{"compound": "TbAuSn", "space_group": "P6₃mc, hexagonal", "system": "conduction electrons", "method": "HSE", "largest ratio of power factor to scattering time at 300 K [×10¹⁰ W/(m K² s)]": 4.3, "largest ratio of power factor to scattering time at 600 K [×10¹⁰ W/(m K² s)]": 13, "largest ratio of power factor to scattering time at 900 K [×10¹⁰ W/(m K² s)]": 21}
{"compound": "SrSbS₂F", "space_group": "P4/nmm, tetragonal", "method": "r2SCAN+rVV10", "m_e* (∥ ab) [m_e]": 0.084, "electron effective mass along c [m_e]": 5.1}
{"compound": "Sr₂Ge", "space_group": "Fm3̄m, cubic", "method": "r²SCAN", "hole effective mass (harmonic mean over directions) [m_e]": 0.622}
{"compound": "FeCrGeSe₄", "space_group": "P4₁22, tetragonal", "method": "r²SCAN", "Fe–Se nearest-neighbor distance [Å]": 2.42, "Cr–Se nearest-neighbor distance [Å]": 2.53, "Ge–Se nearest-neighbor distance [Å]": 2.64}
{"compound": "Au2PdInSb", "space_group": "P3m1", "method": "HSE", "lowest q = 0 optical phonon frequency ν_opt (minus sign if imaginary) [cm-1]": 69.26}
{"compound": "HfSiO4", "space_group": "I41/amd", "system": "Ta on Si's site", "method": "r2SCAN with HSE06 band edges", "remark": "further charges may be stable", "luminescence band width at 300 K for capture of a hole by the defect with charge 0 [eV]": 0.76}
{"compound": "C₆H₆N₂OSe₂", "space_group": "P2₁, monoclinic", "system": "in the C₆H₆N₂OS₂ lattice", "method": "MN12-SX", "computed minimum direct band gap [eV]": 1.988}
{"compound": "La4O4SeS2", "space_group": "Amm2", "system": "at 300 K", "method": "r²SCAN", "100 × F_cubic/F_harmonic at classical thermal displacements": 16, "percent 4-phonon contribution to τ⁻¹ of heat-carrying phonons": 5, "percent of lattice heat conduction due to interband phonon tunneling": 3}